Mg<sub>2</sub>TeS (I-42d), positive charge carriers (holes) by HSE06 + spin-orbit coupling -> Seebeck coefficient (1e+18 cm⁻³ doping, 600 K) 761 uV/K, Seebeck coefficient (1e+19 cm⁻³ doping, 600 K) 562 uV/K, Seebeck coefficient (1e+20 cm⁻³ doping, 600 K) 366 uV/K, Seebeck coefficient (1e+21 cm⁻³ doping, 600 K) 182 uV/K
monoclinic HfO<sub>2</sub> (P2<sub>1</sub>/c), complex formed by the F interstitial and substitutional Nb on the Hf site by HSE06 (remark: Nb_Hf–F_i can rearrange into a lower defect; shallow levels aren't counted) -> highest stable charge state q<sub>max</sub> 1 e, lower limit of the stable charge-state range -2 e
pyrite-type ZnO<sub>2</sub>, -3% axial strain in the [111] direction by HSE06+BSE -> binding energy of the lowest zero-momentum exciton 1.115 eV, optical gap (lowest bright exciton) 3.521 eV, n(589 nm) with excitonic effects 1.910
bixbyite In<sub>2</sub>O<sub>3</sub>, complex formed by the H interstitial and substitutional C on the O site by HSE06 (remark: C_O–H_i(+7) may not be converged) -> net magnetic moment of the defect with charge +7 0 Bohr magnetons
HfZrO4 (Pc), -1% biaxial strain in the (001) plane by PET-OMat-S+D3(BJ) (machine-learned potential) -> volume per atom 11.1 Å^3/atom
Rb<sub>2</sub>NdYS<sub>4</sub> (P2/m) by r²SCAN+rVV10 -> average electron effective mass 0.58 mₑ
BaCaMgSbP (Cmc2<sub>1</sub>), Mg vacancy defect, at the defect's most favorable μ limit by r²SCAN+rVV10 with HSE06 band edges (remark: further charges may be stable) -> ΔE<sub>f</sub>(q = +4) with the Fermi energy at the VBM 2.42 eV, ΔE<sub>f</sub>(q = +3) with the Fermi energy at the VBM 2.33 eV, ΔE<sub>f</sub>(q = +2) with the Fermi energy at the VBM 2.40 eV, ΔE<sub>f</sub>(q = +1) with the Fermi energy at the VBM 2.95 eV, ΔE<sub>f</sub>(q = -2) with the Fermi energy at the VBM 3.05 eV
Ba<sub>2</sub>Bi<sub>2</sub>O<sub>5</sub> (P4/mmm), electron carriers by HSE06 + spin-orbit coupling -> maximum PF/τ at 300 K 5.3 ×10¹⁰ W/(m K² s), maximum PF/τ at 600 K 17 ×10¹⁰ W/(m K² s), maximum PF/τ at 900 K 28 ×10¹⁰ W/(m K² s)
HoB12 (Fm-3m) by mBEEF -> magnetization M 0.29 μ_B/atom
Sr2AlGe3 (Pnma) by r2SCAN -> bulk modulus 48 GPa
Cs<sub>3</sub>GaTe<sub>3</sub> (C2/m) by r²SCAN+rVV10 -> ΔE<sub>hull</sub> 15 meV atom⁻¹, crystal binding energy relative to isolated atoms 2.93 eV atom⁻¹, ρ 4.39 g/cm³, ΔE<sub>f</sub> with SOC -1.087 eV atom⁻¹
Au6InSb (I4/mmm) by PBEsol -> elastic tensor component C<sub>33</sub> 224.5 GPa, elastic tensor component C<sub>44</sub> 27.01 GPa, ν<sub>H</sub> 0.411, longitudinal sound velocity v<sub>l</sub> (polycrystalline) 3.202 km/s, transverse wave speed c<sub>T</sub> in a polycrystalline solid 1.246 km/s, elastic-constant Debye temperature T<sub>D</sub> 158.6 K